Simulation summary

1. AlNi9Lu2 (Cmmm), (100) facet: DFT (r2SCAN) surface energy γ 2.14 J/m^2
2. PtRb3O4 (I4/mmm), (001) facet: DFT (r2SCAN) surface energy γ 0.34 J/m^2
3. Cu2LiSbS4 (I-42m), (112) facet: r²SCAN+rVV10 (remark: may be polar) surface energy γ 0.55 J/m^2
4. hcp Ag, (10-10) facet, top layer Ag, then Ag: DFT (r2SCAN) surface energy γ 0.95 J/m^2 [experimental value: Ag (Fm-3m): mean surface energy = 1.12 J/m² (solid at melting point)]